Calculated properties

Within DFT (LDA), AlInO2Cl2 [Pmm2] is found to have a minimum optical phonon frequency ω_min at the Γ point (imaginary modes negative) of 70.86 cm^-1. ordered W0.25Mo0.75N [Cmm2] was studied in DFT-PBEsol, where its minimum optical phonon frequency ω_min at the Γ point (imaginary modes negative) equals 124.5 cm^-1, its dimensionless electron–phonon coupling λ_el-ph equals 1.264 and its mean free path of electrons at 300 K equals 2.497 nm.